{"compound": "Ta2VC2", "space_group": "R-3m", "method": "DFT (r2SCAN)", "density ρ [g/cm3]": 12.22, "ΔE vs. competing phases [meV atom⁻¹]": 65, "crystal binding energy relative to isolated atoms [eV atom⁻¹]": 7.79, "DOS at the Fermi level [per eV per atom]": 0.32}